When Pb3 S1 Se2 (C2/c, no. 15) is calculated with HSE06 (remark: doubtful: it includes the strain energy of another functional's geometry), the enthalpy of formation is -0.59 eV per atom. When a neutral missing cadmium atom (v_Cd) in Cd2 S1 Se1 (I-42d, no. 122) (Cd-rich growth conditions) is calculated with r²SCAN+rVV10, the ΔM_tot is 0.0 Bohr magnetons. We ran PET-MAD-S 1.6 (machine-learned potential) on palladium metaarsenate (PdAs2O6) (P-31m, no. 162) (ε_biax = +1% in the (10-10) plane) and found that its strain-induced change in total energy is 1.570 meV per atom and its average of the two in-plane principal stresses (tension taken as positive) is 2.334 GPa. When MnAu5Zn6 (Immm) is calculated with r²SCAN, the rigidity modulus is 28.1 GPa, the elastic modulus is 78.2 GPa, the negative ratio of transverse to axial strain is 0.39, the theoretical density is 12.8 g cm⁻³, the K is 122 GPa and the universal anisotropy index (5G_V/GR + KV/KR − 6) is 1.6. When Ir1 La1 Pd1 Sn2 (P4/nmm, no. 129) is calculated with r²SCAN, the real part ε1 of the complex permittivity for 633 nm light is -0.99 and the dielectric loss factor ε″ at 633 nm wavelength is 15. We ran PET-OMat-S (machine-learned potential) on Sc4RhInGa2 (R-3m) and found that its volume per atom is 19.4 Å³/atom. We ran r²SCAN on the (112) Al2 Hf1 Nb1 surface (I4/mmm, no. 139) and found that its surface energy σ is 1.87 J/m^2. We ran r²SCAN on Ba2 O6 Sn1 Ti1 (Fm-3m, no. 225) and found that its volume per atom is 13.4 Å³/atom.